First-principles data

[r²SCAN] amorphous Fe58Co16Zr5B21 alloy (at.%) (remark: a learned potential made the glass): vibrational entropy at 300 K = 3.02 k_B per atom, ZPVE = 48.5 meV/atom
[r2SCAN+rVV10] amorphous In75Zn19Sn6 oxide (remark: a learned potential made the glass): vibrational entropy at 300 K = 2.71 k_B per atom, ZPVE = 59.7 meV/atom
[r²SCAN] Y3IrGa3Ge2 (No. 189): energy above the ground-state hull = 0.0 meV/atom, atomisation energy per atom = 4.87 eV/atom, density of states at the Fermi level = 0.22 per eV per atom, bare Sommerfeld coefficient = 4.77 mJ/(mol K²), mass density = 7.66 g/cc, formation energy per atom including spin-orbit coupling = -0.900 eV/atom
[r²SCAN] Sr2AuAl7 (No. 99): energy above the ground-state hull = 0.0 meV/atom, atomisation energy per atom = 3.62 eV/atom, density of states at the Fermi level = 0.26 per eV per atom, bare Sommerfeld coefficient = 6.1 mJ/(mol K²), mass density = 4.30 g/cc, formation energy per atom including spin-orbit coupling = -0.418 eV/atom
[r²SCAN] Ag15ZnIn4 (No. 123): energy above the ground-state hull = 15 meV/atom, atomisation energy per atom = 2.74 eV/atom, density of states at the Fermi level = 0.28 per eV per atom, bare Sommerfeld coefficient = 13.0 mJ/(mol K²), mass density = 9.89 g/cc
[PBEsol+DMFT] ordered Hf0.5Ti0.5IrCoGa (No. 115): electronic specific heat coefficient = 22.100 mJ/(mol K²)
[r²SCAN] Sc2Ni2Sn (No. 127): CV at 50 K = 36.0 J/(mol K), CV at 100 K = 82.5 J/(mol K), CV at 200 K = 111.5 J/(mol K), CV at 298 K = 118.5 J/(mol K), CV at 600 K = 123.0 J/(mol K), CV at 1000 K = 124.0 J/(mol K)
[r²SCAN] SrMg2IrZn (P4/mmm): energy above the ground-state hull = 68 meV/atom, atomisation energy per atom = 3.03 eV/atom, density of states at the Fermi level = 0.42 per eV per atom, bare Sommerfeld coefficient = 4.95 mJ/(mol K²), mass density = 5.36 g/cc, formation energy per atom including spin-orbit coupling = -0.257 eV/atom
[r²SCAN] DyPdTl (P-62m) (remark: 4f levels left out): energy above the ground-state hull = 0.0 meV/atom, density of states at the Fermi level = 0.76 per eV per atom, bare Sommerfeld coefficient = 5.34 mJ/(mol K²), mass density = 11.95 g/cc, formation energy per atom including spin-orbit coupling = -0.761 eV/atom
[r²SCAN] CrRu2 (No. 12): energy above the ground-state hull = 77 meV/atom, atomisation energy per atom = 5.28 eV/atom, density of states at the Fermi level = 0.76 per eV per atom, bare Sommerfeld coefficient = 5.40 mJ/(mol K²), mass density = 10.53 g/cc
[first-order quasi-harmonic phonons in HSE06 (with r2SCAN's k-mesh correction)] B3O3N (No. 155): coefficient of linear thermal expansion αL at room temperature, averaged over directions (HSE06 hybrid functional) = 12.5 ×10⁻⁶ K⁻¹, mean linear thermal expansion coefficient from 300 to 1000 K calculated with HSE06 = 14.7 ×10⁻⁶ K⁻¹, HSE06 Grüneisen parameter γ at room temperature = 0.44, isochoric temperature derivative of pressure at room temperature from the HSE06 hybrid functional = 0.85 MPa/K, B_Reuss at room temperature from HSE06 = 21.5 GPa, constant-pressure heat capacity Cp at room temperature (HSE06) = 82.6 J/(mol K)
[PBEsol+DMFT] Ca2NiPt3 (No. 166): electronic specific heat coefficient = 15.636 mJ/(mol K²)